Formula  Space group  Case  Method  Remark  Result
Ba2Sr2In2N  I41/amd  -  r2SCAN  -  magnetization 0.032 T; spin polarization at E$_{F}$ -61 %
PdGaO$_{2}$  P6$_{3}$/mmc  neutral interstitial H atom, 32-atom cell, from the pure elements  PET-OMAD-S (machine-learned potential)  -  energy of formation -0.45 eV
B2 TiRu  -  -  r2SCAN  -  closest Ti–Ru contact distance 2.66 angstrom
NaLa$_{2}$O$_{3}$H  Immm  -  PBEsol  -  ΔH$_{f}$ -2.32 eV per atom
La$_{3}$Au$_{3}$Bi$_{4}$  I$\bar{4}$3d  Bi vacancy  r2SCAN+rVV10 with HSE06 band edges  -  E$_{ZPL}$ (hole capture, initial charge 0) 0.48 eV; lattice relaxation energy for hole capture by the 0 charge state 0.05 eV; vertical emission energy for radiative hole capture by the 0 state 0.43 eV; luminescence band width at 300 K for capture of a hole by the defect with charge 0 0.12 eV
RaSn$_{2}$O$_{2}$(OH)$_{2}$  P2$_{1}$/m  -  r2SCAN+rVV10  -  Sn 5s PDOS per atom integrated over occupied states 1.4; VBM-referenced center of mass of the occupied Sn 5s partial DOS -4.50 eV; Sn 5p PDOS per atom integrated over occupied states 1.4; VBM-referenced center of mass of the occupied Sn 5p partial DOS -2.86 eV; O 2p PDOS per atom integrated over occupied states 5.1; VBM-referenced center of mass of the occupied O 2p partial DOS -3.54 eV
Sr8In2Sn  C2/m  -  r2SCAN  -  orbital-resolved DOS at E$_{F}$ for Sr 4d (eV⁻¹ per Sr atom) 0.35; orbital-resolved DOS at E$_{F}$ for In 5s (eV⁻¹ per In atom) 0.015; orbital-resolved DOS at E$_{F}$ for In 5p (eV⁻¹ per In atom) 0.16; orbital-resolved DOS at E$_{F}$ for Sn 5s (eV⁻¹ per Sn atom) 0.018; orbital-resolved DOS at E$_{F}$ for Sn 5p (eV⁻¹ per Sn atom) 0.14
Na$_{6}$LaLuAs$_{4}$  C2/m  -  r2SCAN  doubtful  effective mass of electrons 0.45 m_e
Ir2In3  P-3m1  (0001) surface, 16.5 Å film  LDA  -  surface formation energy 1.33 J/m2
Mg$_{2}$RuH$_{6}$  Fm$\bar{3}$m  at 6 GPa  HSE06+BSE  -  index of refraction at 589 nm (excitons included) 2.440
YMnSi  Pnma  -  r2SCAN  -  electric field gradient (EFG) V$_{zz}$ at silicon nuclei 1.99 ×10²¹ V/m²; EFG asymmetry (Si) 0.32
Y2IrZn16  R3m  -  r2SCAN  -  optical absorption per unit volume of a small spherical particle in water between 400 and 700 nm 14 μm²/μm³; optical absorption per unit volume of a small spherical particle in water between 700 and 1350 nm 4.2 μm²/μm³